Calculated properties

- C12H12N2Te2 [P-1], +2.4% uniaxial strain along [001], other dimensions held: DD-RSH-CAM computed band gap 3.19 eV
- Zr<sub>3</sub>Ti<sub>6</sub>CN<sub>2</sub> [C2/m]: DFT-r2SCAN lowest optical phonon at the zone centre (negative if imaginary) 119.5 cm⁻¹
- La<sub>2</sub>BiO<sub>2</sub>(101)/Rb<sub>2</sub>O(111), lattice match 2: r2SCAN+rVV10 (remark: this method failed a lab check: work of separation) work of separation 0.415 J/m²
- Hf<sub>5</sub>NbRh<sub>4</sub> [P4/mmm]: DFT-r2SCAN shear modulus 39.3 GPa, Young's modulus 110 GPa, Poisson ratio 0.40, density 13.1 g/cm³, hydrostatic bulk modulus 175 GPa, universal anisotropy index 4.9